Calculated properties

Formula	Symmetry	System	Theory	Remark	Result
HfVBr6	P-31m	neutral Li interstitial, 24-atom cell	PBEsol+DMFT	-	long-time d-shell moment in the paramagnet (maximum over sites) 2.745 Bohr magnetons; largest instantaneous d-shell magnetic moment 2.900 Bohr magnetons
Ca2Pd6As3	P-62m	-	DFT-r2SCAN	-	electric field gradient V_zz at Ca 1.28 ×10²¹ V/m²; Ca quadrupolar asymmetry parameter η_Q 0.00; abs(C_Q) for Ca 1.27 MHz; highest-frequency Ca NQR line 0.271 MHz; electric field gradient V_zz at As 1.83 ×10²¹ V/m²; As quadrupolar asymmetry parameter η_Q 0.81
BaCaZn2Ge2	Imm2	-	SOGGA	-	DOS near E_F (about ±0.4 eV) 0.305 states/eV per atom
LaRu2Ge2	I4/mmm	-	DFT-r2SCAN	metallic, and in good metals electrons carry most of the heat	electronic contribution to the thermal conductivity at 300 K (Wiedemann–Franz law) 38 W/(m K); B/G 1.88; longitudinal wave velocity 4.97 km s⁻¹; transverse acoustic velocity 2.77 km s⁻¹; Debye sound velocity v_D 3.08 km s⁻¹; Debye temperature (Θ_D) 345 K; κ_ph,min 0.83 W/(m K)
CaAl2SiO6	Cc	silicon-site boron	r²SCAN with HSE06 band edges	-	zero-phonon line for electron capture in charge state 0 5.40 eV; d_FC (electron capture, initial charge state 0) 1.18 eV; average phonon energy for electron capture in charge state 0 80 meV; lower limit on the Huang–Rhys factor for electron capture by a center of charge 0 14.7; classical barrier for nonradiative electron capture in the 0 charge state 3.77 eV; vertical emission energy for radiative electron capture by the 0 state 4.22 eV
Ta2Ru3Pt2	C2/m	-	DFT-r2SCAN	-	5d-projected local density of states at the Fermi level per eV per tantalum atom 0.48; 4d-projected local density of states at the Fermi level per eV per ruthenium atom 0.80; 5d-projected local density of states at the Fermi level per eV per platinum atom 0.35
Ti6In2N	P4/mmm	-	DFT-r2SCAN	-	J_s 0.38 T; Fermi-level spin polarization 2 %
Cs5FeO4	P21/c	-	r²SCAN+U+rVV10	-	NN Fe–O separation 1.90 angstrom; NN Cs–O separation 2.71 angstrom
GdLuSb2	R-3m	-	r²SCAN+rVV10	-	calculated E_gap 0.00 eV
SrAgAu2Ga2	P-3m1	-	DFT-r2SCAN	metallic, and in good metals electrons carry most of the heat	B/G 2.45; longitudinal wave velocity 3.43 km s⁻¹; transverse acoustic velocity 1.77 km s⁻¹; Debye sound velocity v_D 1.98 km s⁻¹; Debye temperature (Θ_D) 213 K; κ_ph,min 0.51 W/(m K)
KNi2Se3	R-3m	-	DFT-r2SCAN	-	E_hull 4 meV per atom; E_coh 3.59 eV/atom; ρ_calc 4.74 g/cc
chalcopyrite zinc silicon nitride	-	-	DFT-r2SCAN	-	powder SHG coefficient 2.62 pm/V; maximum second-order NLO coefficient d for co-polarized fundamental and SH waves 3.58 pm/V; Miller coefficient 0.046 pm/V